Simulation summary

We ran ensemble Monte Carlo (on r2SCAN's valleys corrected by HSE06) on monoclinic ordered Mg0.5Cd0.5Te0.75Se0.25 (space group C2, no. 5) and found that its mean electron velocity over the first 50 nm of travel (E = 100 kV/cm) is 2.61 10⁷ cm/s and its electron drift velocity at 100 kV/cm is 0.84 10⁷ cm/s.